Simulation summary

1. V3S4 (space group P63/m), at 300 K: r²SCAN median mean free path (MFP) of heat-conducting phonons 39 nm, median speed of heat-carrying phonons 3.0 km/s, median relaxation time of heat-carrying phonons 14 ps
2. Ba2Hf3S8 (space group #12), T = 600 K: r2SCAN+rVV10 median mean free path (MFP) of heat-conducting phonons 26 nm, median speed of heat-carrying phonons 2.1 km/s, median relaxation time of heat-carrying phonons 11 ps
3. Cs3Ta(O2)4 (space group #121), T = 300 K: r²SCAN median mean free path (MFP) of heat-conducting phonons 5.6 nm, median speed of heat-carrying phonons 1.4 km/s, median relaxation time of heat-carrying phonons 4.0 ps
4. Zr2Ni2AlSb (space group #122), T = 300 K: r²SCAN median mean free path (MFP) of heat-conducting phonons 60 nm, median speed of heat-carrying phonons 3.2 km/s, median relaxation time of heat-carrying phonons 17 ps
5. YbMoO4Cl (space group #2), T = 300 K: r²SCAN median mean free path (MFP) of heat-conducting phonons 24 nm, median speed of heat-carrying phonons 2.4 km/s, median relaxation time of heat-carrying phonons 9.3 ps
6. SrGaAlSe4 (space group #125), T = 600 K: r2SCAN+rVV10 median mean free path (MFP) of heat-conducting phonons 11 nm, median speed of heat-carrying phonons 2.0 km/s, median relaxation time of heat-carrying phonons 5.6 ps
7. BiCrTiO6 (space group #102), T = 600 K: r2SCAN+U median mean free path (MFP) of heat-conducting phonons 25 nm, median speed of heat-carrying phonons 3.2 km/s, median relaxation time of heat-carrying phonons 6.9 ps
8. CuInGeS4 (space group I-4), at 600 K: r²SCAN median mean free path (MFP) of heat-conducting phonons 49 nm, median speed of heat-carrying phonons 2.3 km/s, median relaxation time of heat-carrying phonons 18 ps
9. orthorhombic LaRhO3, T = 600 K: r²SCAN median mean free path (MFP) of heat-conducting phonons 11 nm, median speed of heat-carrying phonons 2.7 km/s, median relaxation time of heat-carrying phonons 4.1 ps
10. Ba3AlS4Br (space group #62), T = 600 K: r2SCAN+rVV10 median mean free path (MFP) of heat-conducting phonons 9.9 nm, median speed of heat-carrying phonons 2.1 km/s, median relaxation time of heat-carrying phonons 4.1 ps
11. Ba2YInO5 (space group #36), T = 300 K: r²SCAN median mean free path (MFP) of heat-conducting phonons 12 nm, median speed of heat-carrying phonons 2.1 km/s, median relaxation time of heat-carrying phonons 5.9 ps
12. LiAg3Ir2O6 (space group #12), T = 300 K: r²SCAN median mean free path (MFP) of heat-conducting phonons 18 nm, median speed of heat-carrying phonons 2.1 km/s, median relaxation time of heat-carrying phonons 8.2 ps
13. Bi3(TeO6)(BO3) (space group P63), at 600 K: r²SCAN median mean free path (MFP) of heat-conducting phonons 15 nm, median speed of heat-carrying phonons 2.0 km/s, median relaxation time of heat-carrying phonons 6.7 ps
14. 3R-WS2 (space group #160), T = 600 K: r2SCAN+rVV10 median mean free path (MFP) of heat-conducting phonons 150 nm, median speed of heat-carrying phonons 2.9 km/s, median relaxation time of heat-carrying phonons 31 ps
15. RbHoSe2 (space group R-3m), at 300 K: r2SCAN+rVV10 median mean free path (MFP) of heat-conducting phonons 18 nm, median speed of heat-carrying phonons 1.7 km/s, median relaxation time of heat-carrying phonons 11 ps
16. CaLaMgAl2Si3O12(OH) (space group #11), T = 300 K: r²SCAN median mean free path (MFP) of heat-conducting phonons 13 nm, median speed of heat-carrying phonons 3.0 km/s, median relaxation time of heat-carrying phonons 4.5 ps